Simulation summary

PET-OMAD-S (machine-learned potential) gives Si2GeSn (Cm) (-1.5% uniaxial strain along [010]) a lowest q = 0 optical phonon frequency ν$_{opt}$ (minus sign if imaginary) of 36.82 cm^-1. DFT (PBEsol) gives Nb$_4$Rh$_4$Sn$_3$Sb (#215) (under biaxial strain of -0.5% in the (111) plane) a lowest q = 0 optical phonon frequency ν$_{opt}$ (minus sign if imaginary) of 77.23 cm^-1.